Computed values

β-NaFeO2-type MgSnN2, antisite Sn on the Mg sublattice | r2SCAN with HSE06 band edges (remark: further charges may be stable) | double donor level (2+/+) below E_c: 0.12 eV | donor level (+/0) above E_v: 2.24 eV | donor ionization energy (+/0): 0.03 eV
Ba2Si3O8 (space group P21/c), N on O's site, site 4e at 0.5 0.65 0.71 | r2SCAN with HSE06 band edges | donor ionization energy (+/0): 6.25 eV | acceptor ionization energy (0/-): 2.21 eV | acceptor level (0/-) below E_c: 4.09 eV
La2ZnTiO6 (space group P21/c), Ho on La's site | r2SCAN with HSE06 band edges (remark: 4f levels left out) | transition level (2+/0) below E_c: 4.31 eV
8H-ZnS (space group P63mc), Cl on S's site, site 2b at 1/3 2/3 0.84 | HSE06 | donor ionization energy (+/0): 0.04 eV; vs lab value: ZnS (phase not stated): defect level below the conduction band = 0.1 eV (for Cl, donor, Cl on S site)